Simulation summary

At the a learned potential, quasi-harmonic to first order, on a structure that the potential relaxed and DFT didn't level, Li13Cr3Mn2Si10HF10 in P4mm shows a MLIP-predicted CLTE at T = 300 K, averaged over the three axes of 20.5 10⁻⁶/K, a Grüneisen parameter γ at 300 K (MLIP) of 1.65, an αV KT (300 K, ML potential) of 5.50 MPa/K, an axial thermal expansivity along a at T = 300 K using a machine-learned force field of 26.4 10⁻⁶/K, a coefficient of thermal expansion in the b direction at 300 K calculated with a machine learning interatomic potential of 26.4 10⁻⁶/K and a thermal expansion coefficient along the c axis at 300 K from a machine-learned potential of 8.9 10⁻⁶/K.